r2SCAN predicts that NbTi$_2$C (C2/m) has a C$_V$ at 50 K of 13.6 J/(mol K), a C$_V$ at 100 K of 37.6 J/(mol K), a C$_V$ at 200 K of 66.4 J/(mol K), a C$_V$ at 298 K of 80.0 J/(mol K), a C$_V$ at 600 K of 93.6 J/(mol K) and a C$_V$ at 1000 K of 97.6 J/(mol K). r2SCAN+rVV10 predicts that Na3Bi (Fm-3m) has a C$_V$ at 50 K of 48.8 J/(mol K), a C$_V$ at 100 K of 78.8 J/(mol K), a C$_V$ at 200 K of 93.6 J/(mol K), a C$_V$ at 298 K of 96.8 J/(mol K), a C$_V$ at 600 K of 99.2 J/(mol K) and a C$_V$ at 1000 K of 99.6 J/(mol K). r2SCAN gives RuSrSbO$_6$ (P312) a C$_V$ at 50 K of 28.8 J/(mol K), a C$_V$ at 100 K of 69.3 J/(mol K), a C$_V$ at 200 K of 131.4 J/(mol K), a C$_V$ at 298 K of 168.3 J/(mol K), a C$_V$ at 600 K of 207.0 J/(mol K) and a C$_V$ at 1000 K of 217.8 J/(mol K). r2SCAN predicts that ZnCO$_3$ (Pnma) has a C$_V$ at 50 K of 12.5 J/(mol K), a C$_V$ at 100 K of 36.5 J/(mol K), a C$_V$ at 200 K of 63.5 J/(mol K), a C$_V$ at 298 K of 78.5 J/(mol K), a C$_V$ at 600 K of 103.5 J/(mol K) and a C$_V$ at 1000 K of 115.0 J/(mol K). As measured, ZnCO3 (R-3c) has a heat capacity of 80.17 J/(mol K) (298 K). r2SCAN gives Ge$_3$Sb$_4$O$_{12}$ (I$\bar{4}$3d) a C$_V$ at 50 K of 78 J/(mol K), a C$_V$ at 100 K of 179 J/(mol K), a C$_V$ at 200 K of 298 J/(mol K), a C$_V$ at 298 K of 363 J/(mol K), a C$_V$ at 600 K of 437 J/(mol K) and a C$_V$ at 1000 K of 460 J/(mol K). r2SCAN+rVV10 predicts that AgCsCl$_2$ (Cmcm) has a C$_V$ at 50 K of 56.0 J/(mol K), a C$_V$ at 100 K of 81.2 J/(mol K), a C$_V$ at 200 K of 94.4 J/(mol K), a C$_V$ at 298 K of 97.2 J/(mol K), a C$_V$ at 600 K of 99.2 J/(mol K) and a C$_V$ at 1000 K of 99.6 J/(mol K). r2SCAN predicts that Ca$_3$BN$_3$ (P4/mmm) has a C$_V$ at 50 K of 14.7 J/(mol K), a C$_V$ at 100 K of 57.4 J/(mol K), a C$_V$ at 200 K of 109.2 J/(mol K), a C$_V$ at 298 K of 132.3 J/(mol K), a C$_V$ at 600 K of 157.5 J/(mol K) and a C$_V$ at 1000 K of 167.3 J/(mol K). r2SCAN gives Mn$_2$SrAsP (I4mm) a C$_V$ at 50 K of 38.0 J/(mol K), a C$_V$ at 100 K of 78.0 J/(mol K), a C$_V$ at 200 K of 108.5 J/(mol K), a C$_V$ at 298 K of 117.0 J/(mol K), a C$_V$ at 600 K of 122.5 J/(mol K) and a C$_V$ at 1000 K of 124.0 J/(mol K). r2SCAN predicts that KCrO3Cl (P21/c) has a C$_V$ at 50 K of 46.8 J/(mol K), a C$_V$ at 100 K of 76.2 J/(mol K), a C$_V$ at 200 K of 103.8 J/(mol K), a C$_V$ at 298 K of 118.2 J/(mol K), a C$_V$ at 600 K of 137.4 J/(mol K) and a C$_V$ at 1000 K of 144.6 J/(mol K). r2SCAN+rVV10 gives Cu(O2)F (C2221) a C$_V$ at 50 K of 12.0 J/(mol K), a C$_V$ at 100 K of 32.4 J/(mol K), a C$_V$ at 200 K of 60.8 J/(mol K), a C$_V$ at 298 K of 75.2 J/(mol K), a C$_V$ at 600 K of 91.2 J/(mol K) and a C$_V$ at 1000 K of 96.4 J/(mol K). r2SCAN gives pure-silica chabazite (SiO$_2$) (R$\bar{3}$m) a C$_V$ at 50 K of 7.5 J/(mol K), a C$_V$ at 100 K of 16.8 J/(mol K), a C$_V$ at 200 K of 33.0 J/(mol K), a C$_V$ at 298 K of 44.1 J/(mol K), a C$_V$ at 600 K of 62.1 J/(mol K) and a C$_V$ at 1000 K of 69.3 J/(mol K). In the lab, SiO2 (quartz, P3121) shows a heat capacity of 42.6 J/(mol K). r2SCAN+rVV10 gives C$_4$H$_7$ON (P$\bar{1}$) a C$_V$ at 50 K of 25 J/(mol K), a C$_V$ at 100 K of 48 J/(mol K), a C$_V$ at 200 K of 74 J/(mol K), a C$_V$ at 298 K of 103 J/(mol K), a C$_V$ at 600 K of 183 J/(mol K) and a C$_V$ at 1000 K of 240 J/(mol K). r2SCAN+rVV10 gives Cs2KAs (P63/mmc) a C$_V$ at 50 K of 70.4 J/(mol K), a C$_V$ at 100 K of 90.4 J/(mol K), a C$_V$ at 200 K of 97.2 J/(mol K), a C$_V$ at 298 K of 98.8 J/(mol K), a C$_V$ at 600 K of 99.6 J/(mol K) and a C$_V$ at 1000 K of 99.6 J/(mol K). r2SCAN+rVV10 gives MoTeS (R3m) a C$_V$ at 50 K of 15.0 J/(mol K), a C$_V$ at 100 K of 37.2 J/(mol K), a C$_V$ at 200 K of 59.7 J/(mol K), a C$_V$ at 298 K of 67.2 J/(mol K), a C$_V$ at 600 K of 72.9 J/(mol K) and a C$_V$ at 1000 K of 74.1 J/(mol K). r2SCAN predicts that AuSr$_2$N (Cmcm) has a C$_V$ at 50 K of 42.4 J/(mol K), a C$_V$ at 100 K of 68.0 J/(mol K), a C$_V$ at 200 K of 87.6 J/(mol K), a C$_V$ at 298 K of 93.6 J/(mol K), a C$_V$ at 600 K of 98.0 J/(mol K) and a C$_V$ at 1000 K of 99.2 J/(mol K). r2SCAN predicts that hexagonal MgB$_2$ has a C$_V$ at 50 K of 1.2 J/(mol K), a C$_V$ at 100 K of 10.5 J/(mol K), a C$_V$ at 200 K of 33.0 J/(mol K), a C$_V$ at 298 K of 48.3 J/(mol K), a C$_V$ at 600 K of 66.0 J/(mol K) and a C$_V$ at 1000 K of 71.4 J/(mol K). In the lab, MgB2 (P6/mmm) shows a heat capacity of 11.43 cal/(mol K) (293 K). r2SCAN+U gives LiVP2O7 (P21) a C$_V$ at 50 K of 19 J/(mol K), a C$_V$ at 100 K of 59 J/(mol K), a C$_V$ at 200 K of 130 J/(mol K), a C$_V$ at 298 K of 174 J/(mol K), a C$_V$ at 600 K of 235 J/(mol K) and a C$_V$ at 1000 K of 258 J/(mol K). r2SCAN+rVV10 gives ScSbTe$_3$ (Pnma) a C$_V$ at 50 K of 61.0 J/(mol K), a C$_V$ at 100 K of 97.5 J/(mol K), a C$_V$ at 200 K of 116.5 J/(mol K), a C$_V$ at 298 K of 121.0 J/(mol K), a C$_V$ at 600 K of 123.5 J/(mol K) and a C$_V$ at 1000 K of 124.5 J/(mol K). r2SCAN+rVV10 gives MoW$_3$Se$_4$S$_4$ (P$\bar{6}$m2) a C$_V$ at 50 K of 49 J/(mol K), a C$_V$ at 100 K of 133 J/(mol K), a C$_V$ at 200 K of 230 J/(mol K), a C$_V$ at 298 K of 264 J/(mol K), a C$_V$ at 600 K of 290 J/(mol K) and a C$_V$ at 1000 K of 296 J/(mol K). r2SCAN gives FePS (P2$_1$/c) a C$_V$ at 50 K of 2.4 J/(mol K), a C$_V$ at 100 K of 17.4 J/(mol K), a C$_V$ at 200 K of 46.8 J/(mol K), a C$_V$ at 298 K of 59.7 J/(mol K), a C$_V$ at 600 K of 70.5 J/(mol K) and a C$_V$ at 1000 K of 73.2 J/(mol K). r2SCAN+U predicts that CoMnP2O7 (P1) has a C$_V$ at 50 K of 29 J/(mol K), a C$_V$ at 100 K of 77 J/(mol K), a C$_V$ at 200 K of 143 J/(mol K), a C$_V$ at 298 K of 183 J/(mol K), a C$_V$ at 600 K of 238 J/(mol K) and a C$_V$ at 1000 K of 260 J/(mol K). r2SCAN predicts that La3O3S (R-3) has a C$_V$ at 50 K of 34.3 J/(mol K), a C$_V$ at 100 K of 84.7 J/(mol K), a C$_V$ at 200 K of 136.5 J/(mol K), a C$_V$ at 298 K of 154.7 J/(mol K), a C$_V$ at 600 K of 169.4 J/(mol K) and a C$_V$ at 1000 K of 172.9 J/(mol K). r2SCAN+U gives V$_8$ZnMg$_3$O$_{16}$ (C2) a C$_V$ at 50 K of 34 J/(mol K), a C$_V$ at 100 K of 148 J/(mol K), a C$_V$ at 200 K of 384 J/(mol K), a C$_V$ at 298 K of 512 J/(mol K), a C$_V$ at 600 K of 644 J/(mol K) and a C$_V$ at 1000 K of 678 J/(mol K). r2SCAN+rVV10 gives Au$_3$CsS$_2$ (P$\bar{3}$m1) a C$_V$ at 50 K of 82.8 J/(mol K), a C$_V$ at 100 K of 106.8 J/(mol K), a C$_V$ at 200 K of 132.0 J/(mol K), a C$_V$ at 298 K of 140.4 J/(mol K), a C$_V$ at 600 K of 147.0 J/(mol K) and a C$_V$ at 1000 K of 148.8 J/(mol K).